First-principles data

Compound; Symmetry; Functional; Result
AgAuSbTe3; P21/m; r2SCAN+rVV10; energy of formation -0.06 eV/atom
PbGa2UBr8; P2/m; r2SCAN+U; "field gradient Vzz (Pb) -10.4 ×10²¹ V/m²; field gradient's asymmetry (Pb) 0.97; field gradient Vzz (Ga) 3.87 ×10²¹ V/m²; field gradient's asymmetry (Ga) 0.39; quadrupole coupling size (Ga) 16.0 MHz; highest NQR line (Ga) 8.20 MHz"